Task: estimate the r2SCAN+rVV10 result for recoil-free γ-ray resonance absorption by gadolinium-155 in RbGdZnSe3 (space group #63).
Answer: Gd IS (vs. SmPd3 source) 0.52 mm/s, quadrupole coupling eQV_zz at the Gd site 2.87 mm/s, electric field gradient Vzz at Gd 6.53 ×10²¹ V/m² and EFG asymmetry parameter η at the Gd site 0.23

Task: estimate the r2SCAN+rVV10 result for recoil-free γ-ray resonance absorption by gadolinium-155 in Gd2SiBr2 (space group #164).
Answer: Gd IS (vs. SmPd3 source) 0.52 mm/s, quadrupole coupling eQV_zz at the Gd site 0.84 mm/s, electric field gradient Vzz at Gd 1.91 ×10²¹ V/m² and EFG asymmetry parameter η at the Gd site 0.13

Q: What does r2SCAN+rVV10 give for recoil-free γ-ray resonance absorption by gadolinium-155 in GdAs (space group #225)?
A: The Gd IS (vs. SmPd3 source) is 0.53 mm/s, the quadrupole coupling eQV_zz at the Gd site is -0.08 mm/s, the electric field gradient Vzz at Gd is -0.178 ×10²¹ V/m² and the EFG asymmetry parameter η at the Gd site is 0.00.

Task: estimate the r2SCAN meta-GGA result for the 155Gd Mössbauer spectrum of GdCo2SiC (space group Cmcm).
Answer: Gd IS (vs. SmPd3 source) 0.47 mm/s, quadrupole coupling eQV_zz at the Gd site -3.14 mm/s, electric field gradient Vzz at Gd -7.13 ×10²¹ V/m² and EFG asymmetry parameter η at the Gd site 0.57